{"compound": "InGaPSb", "space_group": "No. 156", "method": "MACE-MPA-0 (machine-learned potential)", "cell volume [Å³]": 114.7, "number of formula units Z": 1}
{"compound": "FeCo4Ni8", "space_group": "No. 12", "method": "r2SCAN meta-GGA", "cell volume (Z = 2) [Å³]": 277.7, "volume per atom [Å³]": 10.68}
{"compound": "calcium titanium trioxide", "space_group": "No. 148", "method": "r2SCAN+rVV10", "cell volume (hexagonal axes, 30 atoms) [Å³]": 360.0}
{"compound": "Ho2Fe17C3", "space_group": "No. 166", "method": "r2SCAN meta-GGA", "cell volume (hexagonal axes) [Å³]": 818.4, "number of formula units Z": 3}